First-principles data

1. GePbPt4Sn2Zr4 [Cm]: HSE06 (remark: doubtful: it includes the strain energy of another functional's geometry) energy of mixing ΔE_mix (reference states: Zr2Pt2GeSn and Zr2Pt2PbSn, both in space group R3m) 3.390 meV per atom